{"formula": "Dy₃Os", "sg": "Pnma, no. 62", "xc": "DFT (r2SCAN)", "lowest E_f (antisite pair) [eV]": 4.08}
{"formula": "CuInTiS₃", "sg": "Cmcm, no. 63", "case": "elements: metals", "xc": "r²SCAN+rVV10", "lowest E_f (antisite pair) [eV]": 1.32}